First-principles data

* ordered In<sub>0.5</sub>Al<sub>0.5</sub>P (P-4m2), Al-site vacancy, in the growth regime where the defect forms most readily: r2SCAN with HSE06 band edges formation energy with Fermi level at valence band top (charge -3) 6.84 eV
* HfTi<sub>3</sub>O<sub>5</sub> (hafnium titanium oxide) (P-1): r2SCAN+U largest atomic moment 0.87 μB, magnetisation 0.00 T
* hexagonal Ga<sub>3</sub>Pu, Pb dopant on a Ga site, 1 of 18 replaced: HSE06 (remark: not the ground state; doubtful: the result may have an error that comes from the set-up or the analysis) largest spin moment on one atom 4.746 μB
* ScCd<sub>3</sub>AlO<sub>6</sub> (scandium cadmium aluminum oxide) (R3m): GAM hole mass (harmonic mean over directions) 3.938 m_e
* BeSi<sub>6</sub>C<sub>6</sub> (P-3m1): HSE06 formation energy -0.1 eV/atom
* Sc<sub>3</sub>CSeF (P2<sub>1</sub>/m): r²SCAN field gradient Vzz (C) 0.39 ×10²¹ V/m², field gradient's asymmetry (C) 0.48, field gradient Vzz (Se) 6.60 ×10²¹ V/m², field gradient's asymmetry (Se) 0.22, field gradient Vzz (F) -2.63 ×10²¹ V/m², field gradient's asymmetry (F) 0.17
* In2PSb (C2), (100) surface, 10.9 Å film: r2SCAN+D3(BJ)-ATM+SOC (remark: doubtful: it includes the strain energy of another functional's geometry) surface energy 0.6 J/m2
* CaAl2B2O7 (R32), at 4 GPa: HSE06+BSE binding energy of the lowest direct exciton 1.185 eV, energy of the lowest bright exciton 5.470 eV, refractive index at 589 nm with excitons 1.644